Computed values

Compound  Symmetry  Theory  CIELAB lightness L*  a* coordinate in CIELAB color space  CIE 1976 b* coordinate  C*ab
Mg3In intermetallic  I4/mmm, no. 139  r²SCAN  94  1  0.00  1
Y2Pd3CuSi4  P-4m2  r²SCAN  75  1  8  8
YPd5In2 intermetallic  I4/mmm, no. 139  r²SCAN  75  5  -5  7
SrPd7Sb2P2  C2/m, no. 12  r²SCAN  76  2  8  8
Nb2NiSe2S4  C2/m  r2SCAN+rVV10  66  0.00  0.00  0.00
Hf6Rh5Ir  Immm  r²SCAN  68  17  8  19
Hf2Pt9Bi intermetallic  P4/mmm, no. 123  r²SCAN  80  1  -1  1
IrGa intermetallic  C2/m, no. 12  r²SCAN  76  2  7  7